First-principles data

* TiTa₂NbN₄ in I4̄m2: r2SCAN formation energy -1.27 eV/atom
* La2TiVO6 in R-3: HSE06 formation energy -3.34 eV/atom
* SrPbW₂O₈ in I4̄: PBEsol formation energy -2.33 eV/atom
* ordered Rb₀.₅K₁.₅S₃ in Cm: r²SCAN+rVV10 formation energy -0.97 eV/atom